First-principles data

Task: estimate the r2SCAN+rVV10 result for InSb2Se3 (No. 164).
Answer: solar absorptance of an opaque sample 55 %, visible transmittance T_vis at a film thickness of 10 nm 28 %, spectral width of the hyperbolic regime 0.00 eV and absorptive part ε_2 of the interband dielectric function averaged from 800 to 2500 nm 6.5

Task: estimate the r²SCAN result for LaSrNa2F8 (No. 119).
Answer: calculated E_CBM − E_VBM in the gapped spin channel 7.85 eV

Task: estimate the GGA-PBEsol result for Ni8VNb3 (No. 71) (remark: doubtful: it relaxed to a cell whose proportions differ from the given one's by over 8%).
Answer: electronic density of states near the Fermi level (within about 0.4 eV) 0.669 states/eV per atom, Hill shear modulus 63.00 GPa, isotropic Young's modulus in the Voigt–Reuss–Hill (VRH) scheme 172.8 GPa, highest Gamma-point phonon wavenumber of the calculated cell 271.7 cm⁻¹, excess enthalpy over a mechanical mixture of I4/mmm NbNi2 and I4/mmm VNi2 10.38 meV per atom and Poisson's ratio (Hill) 0.371

Q: What does HSE give for BiSrO3 (No. 12)?
A: The calculated smallest valence-to-conduction band separation at the same k-point is 1.92 eV, the calculated E_g^SOC is 0.97 eV and the calculated min. direct gap (incl. SOC) is 1.85 eV.

Q: What does r2SCAN+rVV10 give for RhMgSr2 (No. 160)?
A: The bulk modulus B_0 is 22 GPa.

Task: estimate the r2SCAN with HSE06 band edges result for a Ge(B) center in alpha-lanthanum metaborate (site 8f at 0.23 0.43 0.08, in the growth that favours it most).
Answer: defect formation energy of the 0 charge state for E_F at the valence band edge 2.37 eV, defect formation energy of the -1 charge state for E_F at the valence band edge 5.13 eV, defect formation energy of the -2 charge state for E_F at the valence band edge 11.54 eV and defect formation energy of the -3 charge state for E_F at the valence band edge 17.46 eV

Q: What does r²SCAN give for Al2CuSc (No. 12)?
A: The atomic volume is 16.1 Å^3/atom.

Task: estimate the DFT-LDA result for Si7Ge9 (P3m1) (+2.4% uniaxial strain along [0001], other dimensions held).
Answer: elastic strain energy 7.169 meV per atom and σ_uniaxial (tensile > 0) 4.513 GPa

Q: What does r²SCAN give for Ag2BiF6 (C2/m)?
A: The saturation magnetization is 0.078 T.

Task: estimate the r2SCAN+U result for FeY2SbO7 (No. 74).
Answer: upper limit of the phonon spectrum 799 cm⁻¹, ⟨ω_ph⟩ 354 cm⁻¹, Debye temperature θ_D from the average phonon frequency 680 K, widest gap in the phonon density of states 0 cm⁻¹, zero-point vibrational energy 65.9 meV per atom and constant-volume specific heat (Cv, 298 K) 0.452 J/g·K

Task: estimate the r2SCAN with HSE06 band edges result for a Ho(Mg) center in dolomite-type MgSnB2O6.
Answer: non-4f unpaired-electron count for net charge +1 0.00, non-4f unpaired-electron count for net charge 0 1 and non-4f unpaired-electron count for net charge -1 0.00

Task: estimate the HSE result for gadolinium metaborate (No. 2).
Answer: calculated bandgap energy 7.36 eV